Calculated properties

crystal; space group; theory; result
stannite-type Cu2HgSiTe4; -; r2SCAN+rVV10; conventional cell volume (16 atoms) 440.6 Å³
HgCdGeS4; Pc; HSE06+D3; "unit cell volume 317.5 Å³; number of formula units Z 2; volume per atom 22.68 Å³"
B1 barium selenide; -; optB86b-vdW; "unit cell volume 286.3 Å³; number of atoms in the cell 8"
CdTa3B8; P6/mmm, no. 191; hybrid DFT (HSE06); unit-cell volume (12 atoms) 120.1 Å³
Rh2FeSb; I4/mmm, no. 139; DFT (r2SCAN); volume of the conventional unit cell (8 atoms) 119.0 Å³
ZrTi5C4; P3m1, no. 156; DFT (r2SCAN); "unit cell volume 128.6 Å³; number of atoms in the cell 10"
MgMnSc4S8; F-43m, no. 216; DFT (r2SCAN); volume of the unit cell (Z = 4) 1201 Å³
lithium cadmium borate (LiCdBO3); P-1, no. 2; hybrid DFT (HSE06); "unit-cell volume 133.0 Å³; number of atoms in the cell 12; volume per atom 11.09 Å³"